Simulation summary

BaCrO4 (space group P2_1/m) was studied in DFT-PBE, where its conventional cell volume (12 atoms) equals 193.0 Å³.

UTi2O6 (space group C2/m) was studied in DFT-PBE, where its conventional cell volume (18 atoms) equals 227.0 Å³.

PbTiO2Te (space group I4mm) was studied in DFT-PBEsol, where its conventional cell volume (Z = 2) equals 172.4 Å³ and its volume per atom equals 17.24 Å³.

Ba2SrTi3O9 (space group Amm2) was studied in rigid-ion Morse (force field) (remark: doubtful), where its conventional cell volume (30 atoms) equals 377.2 Å³ and its volume per atom equals 12.57 Å³.

Within MACE-MPA-0 (machine-learned potential), CaMgOS (space group P63mc) is found to have a conventional cell volume (Z = 2) of 147.2 Å³.

Within HISS, Mg2HfPb (space group P4/mmm) is found to have a conventional cell volume (Z = 1) of 86.41 Å³.

Within DFT (r2SCAN), 1T-ZrS2 (space group P-3m1) is found to have a conventional cell volume of 71.94 Å³ and a number of atoms in the cell of 3.

Within PET-OMat-S (machine-learned potential), MnFePt3Ni3 (space group P-4m2) is found to have a conventional cell volume of 105.6 Å³ and a number of atoms in the cell of 8.